Calculated properties

tetragonal In2SiTe5 [P42/m, tetragonal] was studied in r2SCAN+rVV10, where its calculated minimum vertical gap between the valence and conduction bands equals 0.84 eV.
double perovskite Sr2CaUO6 was studied in HSE06, where its calculated minimum vertical gap between the valence and conduction bands equals 4.17 eV, its calculated fundamental gap including spin–orbit effects equals 3.83 eV and its calculated lowest direct energy gap with spin–orbit effects equals 3.85 eV.
Within HSE06, tetragonal KTl2LuF6 [I4/m, tetragonal] is found to have a calculated minimum vertical gap between the valence and conduction bands of 5.35 eV, a calculated fundamental gap including spin–orbit effects of 5.15 eV and a calculated lowest direct energy gap with spin–orbit effects of 5.15 eV.
As measured, SnWO4 (β, P213) has an optical gap of 2.91 eV (powder, microcubes). monoclinic tin tungstate [P21/c, monoclinic] was studied in HSE06, where its calculated minimum vertical gap between the valence and conduction bands equals 3.17 eV.
monoclinic LiGd2IrO6 [P21/c, monoclinic] was studied in HSE06, where its calculated minimum vertical gap between the valence and conduction bands equals 1.24 eV.
rhombohedral Tl2InAlF6 [R-3, rhombohedral] was studied in HSE06, where its calculated minimum vertical gap between the valence and conduction bands equals 4.04 eV, its calculated fundamental gap including spin–orbit effects equals 3.44 eV and its calculated lowest direct energy gap with spin–orbit effects equals 3.87 eV.
monoclinic Na2PbPuS4 [P2/m, monoclinic] was studied in HSE06, where its calculated minimum vertical gap between the valence and conduction bands equals 1.00 eV.
Within r2SCAN, orthorhombic cesium pertechnetate [Pnma, orthorhombic] is found to have a calculated minimum vertical gap between the valence and conduction bands of 4.08 eV.
Within HSE06, tetragonal CrGeIrO6 [P42nm, tetragonal] is found to have a calculated minimum vertical gap between the valence and conduction bands of 0.94 eV.
Within r2SCAN+rVV10, hexagonal cesium arsenide [P63cm, hexagonal] is found to have a calculated minimum vertical gap between the valence and conduction bands of 0.40 eV.
orthorhombic YMnGaO5 [Pbam, orthorhombic] was studied in HSE06, where its calculated minimum vertical gap between the valence and conduction bands equals 3.48 eV.
orthorhombic In3AsS2 [Pmma, orthorhombic] was studied in r2SCANh, where its calculated minimum vertical gap between the valence and conduction bands equals 1.31 eV, its calculated fundamental gap including spin–orbit effects equals 1.30 eV and its crystallographic density Dx equals 4.64 g/cm^3.